Simulation summary

Cu2Mg3NiY6 (space group No. 65), +1% biaxial strain in the (010) plane
functional: DFT-r2SCAN
a-axis lattice constant: 4.969 Å
b: 14.62 Å
unit-cell parameter c: 8.059 Å
crystal density: 4.493 g/cm3
avg. NN distance rNN: 3.046 Å
d_min(Ni–first shell): 2.910 Å

Ag6AsF12 (space group No. 148)
functional: DFT-r2SCAN
mean atoms-in-molecules (AIM) basin volume for Ag: 20.2 Å3
mean atoms-in-molecules (AIM) basin volume for As: 5.1 Å3
mean atoms-in-molecules (AIM) basin volume for F: 14.0 Å3

GaIn2N6Sc3 (space group No. 156)
functional: DFT-HSE06
theoretical smallest valence-to-conduction band gap at the same k-point: 2.271 eV

orthorhombic strontium cerate, p-type carriers
functional: r2SCAN with spin–orbit coupling
900 K Seebeck coefficient when doped to 1e+18 carriers per cubic centimeter: 832 μV/K
900 K Seebeck coefficient when doped to 1e+19 carriers per cubic centimeter: 634 μV/K
900 K Seebeck coefficient when doped to 1e+20 carriers per cubic centimeter: 436 μV/K
900 K Seebeck coefficient when doped to 1e+21 carriers per cubic centimeter: 242 μV/K

Ba3Ge2Mg (space group No. 72), p-type carriers
functional: r2SCAN with spin–orbit coupling
remark: The undoped crystal's own electrons and holes change the coefficient by 10 μV/K or more up to 10¹⁹ per cm³ at 600 K and up to 10²⁰ at 900 K, and the second set's often at heavier doping and lower temperature too. Those values, of which some even have their sign reversed, hang on the gap, and on giving electrons and holes the same relaxation time. r2SCAN usually makes a gap too narrow. HSE06 gives these bands a gap of 0.46 eV
maximum PF/τ at 300 K: 17 ×10¹⁰ W/(m K² s)
maximum PF/τ at 600 K: 27 ×10¹⁰ W/(m K² s)
maximum PF/τ at 900 K: 31 ×10¹⁰ W/(m K² s)

TiCuZnGa (space group Pmmm), on the lattice of TiAuZnGa
functional: DFT-r2SCAN
intrinsic resistivity at 300 K: 32.4 μΩ·cm

CoGaHf (space group No. 189)
functional: DFT-r2SCAN
Ga 4p PDOS per atom integrated over occupied states: 2.4
Ga 4p-band center vs. EF (occupied states): -3.05 eV

STe2Y3 (space group No. 139)
functional: r2SCAN+rVV10
reflectance at a wavelength of 450 nm: 18 %
reflectance at a wavelength of 550 nm: 28 %
reflectance at a wavelength of 633 nm: 56 %
reflectance at a wavelength of 650 nm: 60 %

cobalt phosphosulfide (CoPS) (space group No. 29)
functional: DFT-r2SCAN
remark: signs depend on the cell's orientation
second-order nonlinear coefficient d33: 45.1 pm/V
second-order nonlinear coefficient d32: -21.3 pm/V
second-order nonlinear coefficient d31: -17.0 pm/V

Ag2Cl6HgRb2 (space group No. 166)
functional: r2SCAN+rVV10 shifted to the HSE06 gap
static index of refraction (electronic only): 1.83
ε_inf: 3.35
refractive index at a wavelength of 589 nm: 1.91
optical anisotropy Δn in the long-wavelength limit: 0.065
optical anisotropy Δn (589 nm): 0.105
absorption threshold for vertical transitions at α = 1 μm⁻¹: 2.59 eV

ZnInAlTe4 (space group I-4)
functional: PET-MAD-S 1.6 (machine-learned potential)
min. optical phonon freq. at Γ (imag. as negative): 59.08 1/cm

CoMn2O9Sr4 (space group No. 1)
functional: r2SCAN+U
phonon cutoff frequency: 721 1/cm
highest zone-centre LO frequency: 719 1/cm
arithmetic mean of the phonon frequencies: 316 1/cm
first-moment Debye temperature: 606 K
largest gap in the phonon spectrum: 0 1/cm
phonon zero-point energy EZP: 58.7 meV per atom